Computed values

| Formula | Symmetry | Theory | Result |
|---|---|---|---|
| (NH₄)₂Pd(C₂O₄)₂·2H₂O | P2₁/c, #14 | r²SCAN+rVV10 | average partial charge on nitrogen by Bader partitioning -1.20 e; average partial charge on hydrogen by Bader partitioning 0.54 e; average partial charge on palladium by Bader partitioning 0.95 e; average partial charge on carbon by Bader partitioning 1.73 e; average partial charge on oxygen by Bader partitioning -1.20 e |
| GaLa₁₂Si₅ | Immm, #71 | DFT-r2SCAN | average partial charge on lanthanum by Bader partitioning 0.85 e; average partial charge on gallium by Bader partitioning -2.01 e; average partial charge on silicon by Bader partitioning -1.64 e |
| Sr5Pb3ZnO12 | P-62m | DFT-r2SCAN | average partial charge on strontium by Bader partitioning 1.60 e; average partial charge on lead by Bader partitioning 2.06 e; average partial charge on zinc by Bader partitioning 1.13 e; average partial charge on oxygen by Bader partitioning -1.28 e |
| La₂Si₄V₃ | P2₁/c, #14 | DFT-r2SCAN | average partial charge on lanthanum by Bader partitioning 1.26 e; average partial charge on vanadium by Bader partitioning 0.84 e; average partial charge on silicon by Bader partitioning -1.26 e |
| Fe₅Pd₂Rh₂ | C2/m, #12 | DFT-r2SCAN | average partial charge on iron by Bader partitioning 0.37 e; average partial charge on rhodium by Bader partitioning -0.46 e; average partial charge on palladium by Bader partitioning -0.48 e |
| C₁₀H₁₀BrO₅P | P1̄, #2 | r²SCAN+rVV10 | average partial charge on carbon by Bader partitioning 0.08 e; average partial charge on hydrogen by Bader partitioning 0.26 e; average partial charge on phosphorus by Bader partitioning 3.63 e; average partial charge on oxygen by Bader partitioning -1.39 e; average partial charge on bromine by Bader partitioning -0.04 e |
| Y2Ag4Zn3 | Fmmm | DFT-r2SCAN | average partial charge on yttrium by Bader partitioning 1.66 e; average partial charge on silver by Bader partitioning -0.59 e; average partial charge on zinc by Bader partitioning -0.32 e |
| C₁₃H₁₀BrN₃ | P2₁, #4 | r²SCAN+rVV10 | average partial charge on carbon by Bader partitioning 0.18 e; average partial charge on hydrogen by Bader partitioning 0.07 e; average partial charge on nitrogen by Bader partitioning -0.97 e; average partial charge on bromine by Bader partitioning -0.07 e |